Calculations on Ba3Lu2O6 in I4/mmm with HSE06 yield a unit cell volume of 396.7 Å³ and a number of atoms in the cell of 22.
Calculations on BiTiSiO5 in P-1 with r2SCAN+U+rVV10 yield a conventional cell volume of 870.4 Å³, a number of formula units Z of 8 and a volume per atom of 13.60 Å³.
Calculations on beta-MnB₄O₇ with r²SCAN yield a unit cell volume of 374.4 Å³ and a number of atoms in the cell of 48.
With BEEF-vdW, we obtain for SrAg₂TeS in Cmcm, no. 63 a unit cell volume of 546.1 Å³ and a number of formula units Z of 4.
With r²SCAN, we obtain for Cd4Bi2O in I4/mmm a volume of the conventional unit cell (Z = 2) of 335.6 Å³.
Calculations on Rb₃CoO₄ (rubidium cobalt oxide) in Imm2, no. 44 with r2SCAN+U yield a unit cell volume (16 atoms) of 321.3 Å³.
With LDA, we obtain for YSc₂N₃ (yttrium scandium nitride) in C2/m, no. 12 a conventional cell volume (Z = 4) of 286.8 Å³.
With optB88-vdW, we obtain for GeO in P4/nmm, no. 129 a volume of the unit cell (Z = 2) of 60.79 Å³ and a volume per atom of 15.20 Å³.
Calculations on Ga₂AsBi in P-4m2, no. 115 with r²SCAN yield a cell volume V of 90.75 Å³, a number of atoms in the cell of 4 and a volume per atom of 22.69 Å³.
Calculations on ordered Na₁.₅Li₀.₅ZnGeSe₄ in P1, no. 1 with r²SCAN yield a cell volume of 422.7 Å³ and a number of atoms in the cell of 16.
With r2SCAN+rVV10, we obtain for B2 CsCl a cell volume V (Z = 1) of 68.16 Å³.
With r²SCAN, we obtain for Li2ZnSi in P63/mmc a cell volume (8 atoms) of 124.9 Å³ and a volume per atom of 15.61 Å³.